First-principles data

potassium indium fluoride KInF$_4$ [I$\bar{4}$m2] / DFT-PBEsol / volume of the unit cell: 199.5 Å³ / number of atoms in the cell: 12
InTa3O8 [Cm] / hybrid DFT (HSE06) / conventional cell volume (Z = 2): 326.6 Å³ / volume per atom: 13.61 Å³
intermetallic Sr$_4$Pd$_3$AuZn$_4$ [Pm] / DFT-PBEsol / conventional cell volume (12 atoms): 262.2 Å³ / volume per atom: 21.85 Å³
intermetallic Sc$_3$Zn [I4/mmm] / DFT (LDA) / cell volume (Z = 2): 155.1 Å³
intermetallic La$_2$NiIr$_2$ [Immm] / DFT (r2SCAN) / conventional cell volume: 210.1 Å³ / number of atoms in the cell: 10
rubidium strontium rhodium fluoride RbSrRhF$_6$ [P312] / HISS / cell volume: 155.3 Å³ / number of formula units Z: 1
Cd$_2$Cs$_2$OSe$_2$ [P$\bar{1}$] / DFT (r2SCAN) / cell volume (Z = 1): 209.0 Å³
Co$_2$Ca$_2$Ge$_2$N [C2/m] / DFT (r2SCAN) / unit cell volume (14 atoms): 228.6 Å³ / volume per atom: 16.33 Å³